DFT results

Task: estimate the r2SCAN with HSE06 band edges result for the point defect N_O in HoTaO4 (space group C2/c) (Wyck. 8f, x/a = 0.24, y/b = 0.47, z/c = 0.21).
Answer: PL FWHM (300 K, electron capture, initial charge 0) 0.68 eV

Q: What does r2SCAN+rVV10 with HSE06 band edges give for the point defect Re_Mo in 2H-MoS2 (space group P63/mmc)?
A: The 300 K emission peak width (FWHM) for capture of a VBM hole by the 0 charge state is 0.23 eV.

Q: What does r2SCAN+rVV10 with HSE06 band edges give for the point defect N_Se in K4GeSe4 (space group P-43n) (site multiplicity 8, Wyckoff letter e, coordinates 0.4 0.4 0.4)?
A: The 300 K emission peak width (FWHM) for capture of a VBM hole by the -1 charge state is 0.50 eV.

Task: estimate the r2SCAN with HSE06 band edges result for Si vacancy in Ba3Ca2Si2N6 (space group C2/c).
Answer: 300 K emission peak width (FWHM) for capture of a VBM hole by the +1 charge state 0.44 eV

Q: What does r2SCAN with HSE06 band edges give for the point defect Ti_Ta in Dion–Jacobson CsBa2Ta3O10 (1d site at (0.5, 0.5, 0.5)) (remark: further charges may be stable)?
A: The PL FWHM (300 K, electron capture, initial charge 0) is 0.63 eV.

Task: estimate the r2SCAN with HSE06 band edges result for Si on P's site in ZnSnP14 (space group Pnma) (site 8d at 0.02 0.58 0.85).
Answer: PL FWHM (300 K, electron capture, initial charge 0) 0.38 eV

Q: What does r2SCAN with HSE06 band edges give for the point defect Mo_Tm in TmMoO4F (space group C2/m) (remark: further charges may be stable)?
A: The PL FWHM (300 K, electron capture, initial charge +2) is 0.63 eV.

Q: What does r2SCAN with HSE06 band edges give for the point defect V_P in BaGe2P2 (space group P42mc)?
A: The PL FWHM (300 K, electron capture, initial charge +1) is 0.25 eV.